Calculated properties

potassium hexafluoroaluminate in I4/mmm, no. 139 by r2SCAN meta-GGA (remark: doubtful) -> orientationally averaged effective hole mass (harmonic average) 5.907 m0